## Hf$_3$Ti$_3$Al$_2$ (space group Pmmm, #47)
r²SCAN results
V/N: 18.4 Å³/atom

## V$_3$Ir$_3$Pt$_2$ (space group Immm, #71)
r²SCAN results
V/N: 14.0 Å³/atom

## trifluorophosphine sulfide (PSF$_3$) (space group Pmn2$_1$, #31)
rVV10 results
remark: doubtful: two programs disagree under rVV10
V/N: 18.3 Å³/atom

## GaAlAsSb (space group Pmm2, #25), -1% (001) biaxial strain
PET-OMAD-S (machine-learned potential) results
V/N: 25.5 Å³/atom